First-principles data

Al0.6875Ga0.3125P0.8125Sb0.1875/Ge heterojunction, pseudomorphic on Ge(110) / HSE06+SOC / VBO (Al0.6875Ga0.3125P0.8125Sb0.1875 − Ge) -1.002 eV / theoretical bandgap of Al0.6875Ga0.3125P0.8125Sb0.1875 1.668 eV / theoretical bandgap of Ge 0.716 eV